Simulation summary

crystal  space group  system  theory  energy of formation [eV per atom]
Ba8Sb3AsH4  I4mm  -  HSE06  -1.02
MoReB$_{2}$  I$\bar{4}$m2, #119  superlattice period 1 + 1  r²SCAN  -0.31
SnMgTl$_{2}$S$_{4}$  I$\bar{4}$2m, #121  -  r2SCAN+rVV10  -0.78
Cu$_{4}$PdYb  F$\bar{4}$3m, #216  -  r²SCAN  -0.30